Calculated properties

Within MACE-MPA-0 (machine-learned potential), tetragonal TiCoIrAl (space group P4_222) is found to have a VRH shear modulus G of 66.00 GPa, a VRH Young's modulus of 178.4 GPa, a C11 of 238.5 GPa, a C12 of 181.4 GPa, a C13 of 178.2 GPa and a C33 of 252.2 GPa.
Within HSE06, monoclinic LiPr(CO3)2 (space group C2/c) (remark: 4f levels left out) is found to have a theoretical band gap of 6.77 eV.
Within r2SCAN, orthorhombic LaNi3In6(011) surface (space group Pmmn) (top layer La, then In) is found to have an E_surf of 1.01 J m⁻².
orthorhombic ScAlSi (space group Cmcm) was studied in r2SCAN, where its G-modulus equals 73.1 GPa, its elastic modulus (E) equals 177 GPa, its Poisson's ratio (μ) equals 0.21, its calculated density equals 3.22 g/cc, its bulk modulus of elasticity equals 103 GPa and its universal anisotropy index A^U equals 0.23.